Crystal	Space group	Functional	Total magnetization from a noncollinear calculation [μB per formula unit]
CaCu3HfTc3O12	P2_1/m	r2SCAN+U, by a search for non-collinear orders	1.99
LaMn2Si2	I4/mmm	r2SCAN, by a search for non-collinear orders	3.96